Formula & Symmetry & System & measured & Functional & Result \\
\hline
zinc-doped GaSb containing 10 mol% GaAs, with a dopant concentration of 10^20.6 cm⁻³, grown at 700 °C and anion share 0.8 & - & - & - & r2SCAN & base-10 logarithm of the hole concentration per cm³ 20.60 \\
NaAlSi & P4/nmm & (100) surface, 12.3 Å film & - & r2SCAN & VBM depth below vacuum 3.44 eV \\
tetragonal LaPd$_{2}$GeP & P4/mmm, tetragonal & - & - & r2SCAN & volumetric mass density 8.17 g/cm³; E$_{compound}$ − E$_{competing}$ phases 56 meV atom⁻¹; cohesive energy of the solid 4.87 eV/atom; electronic density of states at the Fermi level N(E$_{F}$) 0.39 per eV per atom \\
rhombohedral ordered Hg$_{0.5}$Cd$_{0.5}$O & R-3m, rhombohedral & - & - & G₀W₀@r2SCAN (with r2SCAN's spin-orbit coupling added) & computed smallest direct gap from G0W0 with spin-orbit coupling 2.06 eV; computed energy of the minimum direct gap above E$_{g}$ in G₀W₀ with SO coupling 0.00 eV \\
RbLuF4 & Cmcm & - & - & HSE06, on the structure from r2SCAN, of the electrons alone, at long wavelengths & refractive index n (HSE06) 1.383; birefringence Δn calculated with HSE06 0.008 \\
LiDyO2 & P21/c & - & - & r2SCAN & volumetric mass density 6.47 g/cm³; E$_{compound}$ − E$_{competing}$ phases 13 meV atom⁻¹ \\
hexagonal K$_{2}$ReH$_{9}$ & P-62m, hexagonal & - & density = 3.07 g/cm³ (single crystal, observed density) & r2SCAN & volumetric mass density 3.15 g/cm³; E$_{compound}$ − E$_{competing}$ phases -109 meV atom⁻¹; cohesive energy of the solid 2.85 eV/atom \\
hexagonal Cr$_{4}$AlGeC$_{2}$ & P-6m2, hexagonal & - & - & r2SCAN & volumetric mass density 5.81 g/cm³; electronic density of states at the Fermi level N(E$_{F}$) 0.54 per eV per atom \\